Computed values

crystal, space group, system, method, energy gap Eg of the r²SCAN calculation used as input to G₀W₀ [eV]
O5Ti2V, "C2/c, No. 15", start: r²SCAN, DFT (r²SCAN), 0.30